Calculated properties

formula; space group; case; theory; remark; result
La6CuGa; I4/mmm; -; r²SCAN; -; volume 31.7 Å³/atom
U4Ru7B6; No. 229; -; r²SCAN; -; net moment 0.17 μB/atom
HfPd8; No. 139; -; r²SCAN; -; "elastic constant (C11) 290 GPa; elastic constant (C12) 104 GPa; elastic constant (C13) 164 GPa; elastic constant (C33) 227 GPa; elastic constant (C44) 90.9 GPa; elastic constant (C66) 31.0 GPa"
ZrPd2; No. 139; -; r²SCAN; -; bulk modulus 161 GPa
NaTcO(AsO4); No. 15; -; r²SCAN; -; "Debye mean of the sound speeds 3.56 km/s; highest sound speed in any direction 7.40 km/s; lowest sound speed in any direction 2.29 km/s; acoustic impedance of a polycrystal 27.8 MRayl; least lattice thermal conductivity at 300 K by Cahill's model 1.12 W/(m K)"
C14H28CoNa2O20; No. 2; -; r2SCAN+U+rVV10; -; "elastic constant (C24) -2.2 GPa; elastic constant (C25) -2.2 GPa; elastic constant (C26) -2.5 GPa; elastic constant (C34) -18.0 GPa; elastic constant (C35) -13.5 GPa; elastic constant (C36) 2.8 GPa"
ZrTa2; P63/mmc; -; r²SCAN; -; computed band gap 0.00 eV
Cd3S2Te; Imm2; (100) surface, 8.5 Å film; r2SCAN+SOC; doubtful: it includes the strain energy of another functional's geometry; surface energy 0.34 J/m2
La2BiO5; C2; -; r²SCAN; -; "bulk over shear modulus 2.67; longitudinal sound speed 4.49 km/s; transverse sound speed 2.24 km/s; mean sound speed 2.52 km/s; Debye temperature 292 K; minimum lattice thermal conductivity 0.76 W/(m K)"
Ti2CAs; No. 160; -; r²SCAN; -; bulk modulus 174 GPa
Sr4PBr5; No. 12; -; r2SCAN+rVV10 shifted to the HSE06 gap; -; "onset of direct absorption at 1 per μm 2.81 eV; computed onset above band gap 0.02 eV; onset of direct absorption at 10 per μm 3.56 eV; direct absorption at 589 nm 0.00 per μm; efficiency of an ideal solar cell 0.5 μm thick by direct absorption 6.6 %"
Na5CuO2S; No. 123; -; r²SCAN; -; "electron density of states mass 0.64 m_e; effective density of conduction states at 300 K 1.3e+19 per cm³; distance to the next conduction band 2.14 eV; hole mass 7.5 m_e; hole density of states mass 10 m_e; effective density of valence states at 300 K 8.3e+20 per cm³"